According to r2SCAN+rVV10, Fe2OCl4·4H2O (P-42m, tetragonal) has a density of 1.99 g/cm³, an energy above competing phases of 26 meV/atom and a cohesive energy of 3.66 eV/atom.